Computed values

| compound | space group | functional | maximum integrated spin magnetization within an atomic sphere [Bohr magnetons] |
|---|---|---|---|
| CaCoP2O7 | P-1 | r2SCAN+U | 2.66 |